Computed values

[r2SCAN] NaLi2SiF8 (space group No. 10): energy separation between the spin-up and spin-down valence-band maxima = 0.04 eV